DFT results

Sc3NiPt2In3 intermetallic in P-62m by r²SCAN => highest phonon energy 30 meV
zirconium zinc nitride (Zr2ZnN) in Cmcm by r²SCAN => highest phonon energy 72 meV
Ni2B in I4/mcm by r²SCAN => highest phonon energy 70 meV
YPdAuSi2 in I-4m2 by PBEsol + spin-orbit coupling => highest phonon energy 59 meV
rutile MgF2 in P42/mnm, electrons by PBEsol on HSE06 bands => highest phonon energy 77 meV